Computed values

Task: estimate the DFT (PBEsol) result for Hf2Cr3Si (space group P63/mmc).
Answer: cell volume V (12 atoms) 171.6 Å³

Q: What does hybrid DFT (HSE06) give for AgAl₄IrNi₂ (space group I4mm)?
A: The cell volume V is 213.9 Å³, the number of formula units Z is 2 and the volume per atom is 13.37 Å³.

Q: What does optB88-vdW give for AgBePt₂ (space group Fm-3m)?
A: The cell volume V is 233.3 Å³ and the number of formula units Z is 4.

Task: estimate the SG4 result for HgZrF6 (space group P-31c) (remark: doubtful: it relaxed to a cell whose proportions differ from the given one's by over 8%).
Answer: cell volume V 288.8 Å³ and number of atoms in the cell 16

Task: estimate the PET-MAD-S 1.6 (machine-learned potential) result for CHf₂Se MAX phase.
Answer: cell volume V 126.2 Å³ and number of formula units Z 2

Q: What does hybrid DFT (HSE06) give for As₃BGa₃N (space group Cm)?
A: The cell volume V (16 atoms) is 281.0 Å³ and the volume per atom is 17.56 Å³.

Q: What does DFT (PBEsol) give for Co2Si (space group Pnma)?
A: The cell volume V (Z = 4) is 123.0 Å³.

Task: estimate the DFT (r2SCAN) result for O₇V₈ (space group Fm-3m).
Answer: cell volume V (Z = 4) 609.0 Å³

Task: estimate the hybrid DFT (HSE06) result for Ag₃FS₃Te (space group R3m).
Answer: cell volume V (hexagonal axes) 582.7 Å³ and number of formula units Z 3

Task: estimate the DFT (PBEsol) result for Sc3InN4 (space group R-3m).
Answer: cell volume V (hexagonal axes) 553.9 Å³ and number of atoms in the cell 48

Q: What does DFT (PBEsol) give for Ba₄Hg (space group I4/m)?
A: The cell volume V is 478.8 Å³ and the number of formula units Z is 2.

Q: What does DFT (r2SCAN) give for InO₄Zn₂ (space group P-1)?
A: The cell volume V (56 atoms) is 732.5 Å³ and the volume per atom is 13.08 Å³.

Task: estimate the DFT (r2SCAN) result for CrSe₈V₄ (space group F-43m).
Answer: cell volume V (Z = 4) 1100 Å³

Q: What does r2SCAN+U give for MoO₈SbTm₂ (space group Cmmm)?
A: The cell volume V (24 atoms) is 305.8 Å³.

Task: estimate the rev-vdW-DF2 result for rock salt cadmium oxide.
Answer: cell volume V (8 atoms) 105.5 Å³ and volume per atom 13.19 Å³

Task: estimate the DFT (r2SCAN) result for Gd2Be3W2O12 (space group I41/acd).
Answer: cell volume V (152 atoms) 1672 Å³

Task: estimate the DFT (r2SCAN) result for AgAlLi₂ (space group F-43m).
Answer: cell volume V 246.7 Å³, number of formula units Z 4 and volume per atom 15.42 Å³

Task: estimate the DFT (r2SCAN) result for BiO₆Pb₂Ta (space group P4/mmm).
Answer: cell volume V 153.2 Å³ and number of atoms in the cell 10

Task: estimate the r2SCAN+rVV10 result for Cl₂₀S₂₄Sn₁₇Te₇ (space group P1).
Answer: cell volume V (68 atoms) 1908 Å³ and volume per atom 28.06 Å³

Q: What does CHGNet 0.3.0 (machine-learned potential) give for spinel hafnium(IV) nitride?
A: The cell volume V is 749.3 Å³ and the number of atoms in the cell is 56.

Task: estimate the DFT (PBEsol) result for AlInN₂ (space group P3m1).
Answer: cell volume V 103.3 Å³ and number of formula units Z 2

Q: What does r2SCAN+D4 give for CTh₂ (space group R-3m)?
A: The cell volume V (hexagonal axes) is 221.1 Å³ and the number of atoms in the cell is 9.

Q: What does HSEsol give for Mo₂NbNi₂Ti₇ (space group I4mm)?
A: The cell volume V is 358.0 Å³ and the number of formula units Z is 2.

Q: What does DFT (LDA) give for MgZnS2 (space group P4/mmm)?
A: The cell volume V is 65.41 Å³ and the number of formula units Z is 1.